Formula, Symmetry, Functional, Onset of direct absorption at 10 per μm [eV], Direct absorption at 589 nm [per μm], Efficiency of an ideal solar cell 0.5 μm thick by direct absorption [%]
CrF₃ (chromic fluoride), No. 227, r²SCAN+U shifted to the HSE06 gap, 5.78, 0.00, 0.0
gadolinium gallium garnet (GGG), -, r²SCAN shifted to the HSE06 gap, 6.14, 0.00, 0.0